Calculations on Sr5As4 in Cmce with r²SCAN + SOC (remark: The undoped crystal's own electrons and holes change the coefficient by 10 μV/K or more up to 10¹⁸ per cm³ at 600 K and up to 10¹⁹ at 900 K, and the second set's often at heavier doping and lower temperature too. Those values hang on the gap, and on giving electrons and holes the same relaxation time. r2SCAN usually makes a gap too narrow. HSE06 gives these bands a gap of 1.03 eV) yield a undoped Seebeck coefficient (600 K) of 18 μV/K and a undoped Seebeck coefficient (900 K) of -16 μV/K.
Calculations on a neutral O vacancy (next to 1 Cd and 3 Mg) in CdMg4ZnO6 in Cm (36-atom cell, from the pure elements) with DFT (PBEsol) yield a formation energy of 4.48 eV.
Calculations on La2NiGaO6 in C2/m (spins alternating (110) planes) with GAM yield a largest spin moment on one atom of 0.729 μB.
Calculations on Zr2RhGa8 in P4/mmm with r2SCAN meta-GGA yield a unscreened plasma energy of free electrons of 5.32 eV, a least unscreened plasma energy over polarisations of 3.81 eV, a lowest plasmon of 15.17 eV, a plasmonic quality −ε1/ε2 at 633 nm of 0.04, a sunlight absorbed by an opaque piece of 37 % and a daylight through a 10 nm film of 21 %.
With r²SCAN+D3, we obtain for amorphous As13Ge10Se53.1Te23.9 (remark: a learned potential made the glass) a formation energy of -0.031 eV/atom.
Calculations on the interface of SrTi0.75Sn0.25O3 with SrTiO3 (substrate: SrTi0.75Sn0.25O3(001)) with a dielectric-dependent hybrid + SOC (remark: this method failed a lab check: barrier for electrons) yield an electron barrier from the first layer into the second of -0.0138 eV.
With r²SCAN+U, we obtain for NdTiO3 in Pnma a highest phonon frequency of 653 cm-1, a highest longitudinal phonon frequency at gamma of 653 cm-1, a mean phonon frequency of 321 cm-1, a Debye temperature of the mean phonon frequency of 615 K, a widest phonon gap of 61 cm-1 and a zero point energy of 59.6 meV/atom.
With r2SCAN meta-GGA, we obtain for VAgAu4 in Pmmm a states at the Fermi level per eV per atom of its element (V 3d) of 1.27, a states at the Fermi level per eV per atom of its element (Ag 4d) of 0.057 and a states at the Fermi level per eV per atom of its element (Au 5d) of 0.091.